Calculated properties

CeIr2Si in I41/amd by r2SCAN -> maximum spin moment within an atomic sphere 0.72 μ_B
La2Pt3NiIn2 (11-20) surface in P3m1, no. 156, 9.1 Å slab by r2SCAN+rVV10 -> density of states within about 0.2 eV of the Fermi energy 0.499 states/eV per atom